DFT results

1. Cu<sub>4</sub>Sn<sub>4</sub>Tm<sub>3</sub> [C2/m]: r2SCAN permittivity at 633 nm (ε1) 7.1, permittivity at 633 nm (ε2) 19
2. orthorhombic perovskite calcium zirconate: HSE06+D3 elastic constant C33 281 GPa, elastic constant C44 88.7 GPa, elastic constant C66 102 GPa
3. AmSSe [P2<sub>1</sub>/c]: r2SCAN band centre from the Fermi level (filled shells, S 3p) -2.93 eV
4. Cs<sub>3</sub>H<sub>6</sub>Rh [Fm-3m]: PBEsol volume 18.1 Å³/atom